* Au2I3 in R-3c: PBEsol volume of the conventional unit cell (hexagonal axes) 900.8 Å³, number of atoms in the cell 30